First-principles data

Calculations on Er3Ni19B10 (space group C2/m) with r2SCAN yield a hull distance of 0.0 meV per atom, a density of states at the Fermi energy of 0.51 per eV per atom, a band value of the electronic specific heat coefficient of 38.4 mJ/(mol K²) and a theoretical density of 8.93 g/cm³.
With PBEsol+DMFT, we obtain for MoS3 (space group Imma) an electronic specific heat coefficient of 8.872 mJ/(mol K²).
Calculations on Ba2SnTe5 (space group Cm) with r²SCAN+rVV10 yield a hull distance of 117 meV per atom, a cohesive energy of 3.62 eV per atom, a density of states at the Fermi energy of 0.07 per eV per atom, a band value of the electronic specific heat coefficient of 1.36 mJ/(mol K²), a theoretical density of 5.63 g/cm³ and a SOC-corrected formation energy of -1.062 eV per atom. Experimentally, Ba2SnTe5 (monoclinic) has a density of 5.845 g/cm³ (calculated from lattice parameters, X-ray).
With r²SCAN+rVV10, we obtain for K2PuZrTe4 (space group P2/m) a hull distance of 16 meV per atom, a cohesive energy of 4.00 eV per atom, a density of states at the Fermi energy of 0.47 per eV per atom, a band value of the electronic specific heat coefficient of 8.80 mJ/(mol K²), a theoretical density of 5.67 g/cm³ and a SOC-corrected formation energy of -1.285 eV per atom.